Computed values

compound & space group & system & method & Seebeck coefficient at 600 K and a carrier concentration of 1e+18 cm⁻³ [μV/K] & Seebeck coefficient at 600 K and a carrier concentration of 1e+19 cm⁻³ [μV/K] & Seebeck coefficient at 600 K and a carrier concentration of 1e+20 cm⁻³ [μV/K] & Seebeck coefficient at 600 K and a carrier concentration of 1e+21 cm⁻³ [μV/K] \\
\hline
NdAsO4 & I41/a & holes & hybrid DFT (HSE06) & 844 & 646 & 448 & 253 \\